Calculated properties

Cu₆TaVS₈ (P4̄m2), 300 K by r²SCAN => ω at 50% κ_ph accumulation 35 cm-1, ω at 90% κ_ph accumulation 64 cm-1
La₂CoInO₆ (P2₁/c), 300 K by r2SCAN+U => ω at 50% κ_ph accumulation 52 cm-1, ω at 90% κ_ph accumulation 183 cm-1